Nb2SeS (Pmm2, #25) by DFT (LDA) (remark: doubtful: it includes the strain energy of another functional's geometry) => mixing energy relative to NbS and NbSe in the P-6m2 structure -8.735 meV/atom